Simulation summary

* Tb₄GaSbS₉ (#41): rev-vdW-DF2 formation energy -1.67 eV atom⁻¹
* YWN₃ (#15): HSE06 formation energy -1.08 eV atom⁻¹
* PtAg₅Zn₆ (#71): r2SCAN formation energy -0.14 eV atom⁻¹
* Zn₄S₂SeTe (#8): PET-OMAD-S (machine-learned potential) formation energy -0.64 eV atom⁻¹
* La₀.₀₄₂Bi₁.₉₅₈S₃ (#62), random solid solution: r2SCAN+rVV10 formation energy -0.50 eV atom⁻¹
* CsScTe₂ (#166): r2SCAN+rVV10 formation energy -1.48 eV atom⁻¹
* Ge₃TaSb₂₃Se₄₃ (#146): r2SCAN+rVV10 formation energy -0.21 eV atom⁻¹
* zirconium carbide (#191): TM formation energy -0.25 eV atom⁻¹; vs measured: ZrC (Fm-3m): formation enthalpy = -44.1 kcal/mol, or -0.956 eV/atom (298 K)
* DyNiSb (F-43m): BLYP formation energy -0.87 eV atom⁻¹
* LaPd₂Al₈ (#12): r2SCAN formation energy -0.59 eV atom⁻¹
* Sc₄Ta₃NbO₁₆ (#5): LDA (remark: doubtful: it includes the strain energy of another functional's geometry) formation energy -3.60 eV atom⁻¹
* Y5P (R-3m): PBEsol formation energy -0.48 eV atom⁻¹